| Compound | Symmetry | Functional | L* value | Redness (a*) | b* | C* value in CIELAB color space |
|---|---|---|---|---|---|---|
| TiTa3Mo | Cm | DFT (r2SCAN) | 77 | 2 | 1 | 2 |
| PtCu4Au2 | I4/mmm | DFT (r2SCAN) | 82 | 3 | 2 | 3 |
| CuAg4 | P4/nmm | DFT (r2SCAN) | 95 | -1 | 11 | 11 |
| CaFeAl3 | Pm-3m | DFT (r2SCAN) | 73 | -1 | -4 | 4 |
| Ag4AuSn | Amm2 | DFT (r2SCAN) | 90 | 0.00 | 8 | 8 |
| In5Bi | C2/m | DFT (r2SCAN) | 93 | 0.00 | -1 | 1 |
| Ag2Zn2Ga | C2/c | DFT (r2SCAN) | 86 | 1 | -3 | 3 |
| Mg2AgIn2 | Amm2 | DFT (r2SCAN) | 93 | -1 | -1 | 2 |
| ZrRu3Ga2 | P-3m1 | DFT (r2SCAN) | 74 | 0.00 | -3 | 3 |
| Hf4AuZn | P4/mmm | DFT (r2SCAN) | 77 | 5 | -3 | 6 |
| NiPd5Zn6 | Cmmm | DFT (r2SCAN) | 80 | 1 | 5 | 5 |
| Zr4CN | I41md | DFT (r2SCAN) | 70 | 2 | 2 | 3 |